Calculated properties

r²SCAN predicts that half-Heusler HfPdSn [No. 216] (remark: without LO-TO splitting) has a top optical phonon of 189 cm⁻¹.

LDA predicts that cubic MgIrLi2 [No. 216] (remark: without LO-TO splitting) has a top optical phonon of 435 cm⁻¹.